First-principles data

Q: What does DFT (r2SCAN) give for a (001)-oriented surface of tetragonal Sc4CON2 in I4/mmm (top layer Sc2N2, then Sc2CO)?
A: The work function φ is 3.00 eV.